Calculated properties

r²SCAN gives BiCLu$_{2}$ in No. 194 a unit cell volume of 167.1 Å³ and a number of atoms in the cell of 8.

PET-MAD-S 1.6 (machine-learned potential) predicts that CsRhS2 in R-3m has a unit cell volume (hexagonal axes) of 269.2 Å³ and a number of atoms in the cell of 12.

AM05 gives CoNiO$_{2}$ in No. 166 a unit cell volume (hexagonal axes) of 111.6 Å³, a number of atoms in the cell of 12 and a volume per atom of 9.298 Å³.

PBEsol predicts that AlBN2 in Pmc21 has a unit cell volume of 64.54 Å³ and a number of formula units Z of 2.

rev-vdW-DF2 predicts that Hf4WS4Se6 in P3m1 has a unit cell volume (15 atoms) of 340.6 Å³.

r²SCAN gives BDyNi$_{4}$ in No. 191 a unit cell volume of 144.8 Å³ and a number of formula units Z of 2.

r²SCAN gives NdRh6Ge4 in No. 187 a unit cell volume of 171.7 Å³ and a number of formula units Z of 1.

PBE gives alpha-SiZr a unit cell volume (8 atoms) of 142.1 Å³.

r²SCAN predicts that Ag$_{3}$InNi$_{2}$ in No. 187 has a unit cell volume of 94.70 Å³ and a number of atoms in the cell of 6.

r²SCAN predicts that Cs$_{4}$H$_{10}$Mg$_{3}$ in No. 64 has a unit cell volume (Z = 4) of 1259 Å³ and a volume per atom of 18.52 Å³.

r²SCAN predicts that ScInI6 in Pnnm has a unit cell volume (Z = 2) of 689.0 Å³.

B3LYP predicts that Na2MnGe2Se6 in I4/mcm has a unit cell volume (44 atoms) of 1328 Å³ and a volume per atom of 30.18 Å³.

EAM (force field) gives FePd in No. 166 a unit cell volume (hexagonal axes, 6 atoms) of 79.70 Å³.

r²SCAN gives Y6Cu2Au in Immm a unit cell volume of 914.8 Å³, a number of atoms in the cell of 36 and a volume per atom of 25.41 Å³.

PBE gives BaIPPb in No. 25 a unit cell volume (Z = 1) of 196.3 Å³.

r²SCAN predicts that As$_{6}$Ga$_{7}$Sb in No. 160 has a unit cell volume (hexagonal axes) of 991.2 Å³ and a number of formula units Z of 3.